Simulation summary

ScCu2Zn10 (space group Fmmm, no. 69) by DFT-r2SCAN -> conventional cell volume (Z = 4) 740.5 Å³
Ti3TaNi2 (space group Fmm2, no. 42) by r²SCAN+rVV10 -> volume of the unit cell 352.0 Å³, number of formula units Z 4